DFT results

Q: What does PET-OMat-S (machine-learned potential) give for TaTiO₄ (No. 51) (remark: doubtful: it relaxed to a cell whose proportions differ from the given one's by over 8%)?
A: The unit cell volume is 222.3 Å³ and the number of atoms in the cell is 12.